First-principles data

r2SCAN meta-GGA gives Pd8PtGe2 (space group #12) a principal component of the electric field gradient at the germanium site of 5.45 ×10²¹ V/m², an EFG asymmetry parameter η at the Ge site of 0.54, an abs(CQ) for Ge of 25.8 MHz and a position of the highest-frequency peak in the germanium NQR spectrum of 4.20 MHz.

r2SCAN meta-GGA gives Ca4N2Te (space group #63) an energy above the ground-state hull of 103 meV/atom, an atomization energy per atom of 4.05 eV atom⁻¹, a theoretical density of 3.52 g/cm^3 and a heat of formation with spin-orbit effects included of -1.162 eV atom⁻¹.

r2SCAN shifted to the HSE06 gap gives Ra2YOsO6 (space group #225) an α_direct at λ = 589 nm of 0.00 per μm and an ideal solar cell efficiency for a 0.5 μm thick absorber with direct absorption only of 7.6 %.

B1WC predicts that NaLi2AcP2 (space group P-3m1) has a theoretical band gap of 1.6 eV.

GGA-PBEsol gives Rb2ZrCl2I4 (space group #12) ((001) biaxial strain, ε = +1%) (remark: without LO-TO splitting) a highest-frequency Γ mode without LO–TO splitting of 309 1/cm.

r2SCAN shifted to the HSE06 gap gives LiVO2(TeO3) (space group #19) a RI (long-wavelength limit) of 2.13, an optical dielectric constant of 4.53, a refractive index at 589 nm of 2.21, a long-wavelength Δn of 0.130, a birefringence Δn at 589 nm of 0.149 and an Abbe value of 19.

r2SCAN meta-GGA predicts that Ba4InIrO8 (space group #65) has a CBM effective mass of 13.00 m0.

r2SCAN meta-GGA predicts that LaPd10Pt2 (space group #69) has a Drude plasma frequency of 3.20 eV, an rms electron group velocity at EF of 2.40 ×10⁵ m/s, a ρ·λ of 13.0 ×10⁻¹⁶ Ω m², a lowest plasma frequency ωp of 2.73 eV, a highest plasma frequency ωp in any direction of 3.88 eV and a ρλ product along the best axis of 8.98 ×10⁻¹⁶ Ω m².

r2SCAN meta-GGA gives NiCu2 (space group #12) a net magnetic moment μ of 0.0 μB/atom.

r2SCAN meta-GGA gives Ba4InTaO8 (space group #65) a compression modulus of 111 GPa.

r2SCAN+rVV10 gives TaPt6Sn (space group #123) a mean density of states in a window of roughly ±0.2 eV centred on EF of 0.483 states/eV per atom.

r2SCAN meta-GGA gives Cr3Si-type V3Pt a 1D u_rms(V) at 298 K of 0.064 Å and a 1D u_rms(Pt) at 298 K of 0.058 Å.

r2SCAN meta-GGA predicts that LaYTa2O8 (space group #13) (superlattice with a 2 + 2 repeat) has a volume of 13 Å³ per atom.

r2SCAN+U gives Na2FeAlSi4O12 (space group C2) a wavenumber of the lowest optical phonon at the Γ point of 121 1/cm.

r2SCAN meta-GGA gives Sc8CO3N3 (space group R-3m) an imaginary part of the dielectric constant due to interband transitions at 0.5 eV of 40, an imaginary part of the dielectric constant due to interband transitions at 0.75 eV of 7.8, an imaginary part of the dielectric constant due to interband transitions at 1 eV of 5.5, an imaginary part of the dielectric constant due to interband transitions at 1.25 eV of 9.0, an imaginary part of the dielectric constant due to interband transitions at 1.5 eV of 7.4 and an imaginary part of the dielectric constant due to interband transitions at 2 eV of 4.9.

r2SCAN meta-GGA predicts that Bi3Se4 (space group R-3m) has a theoretical band gap of 0.0 eV.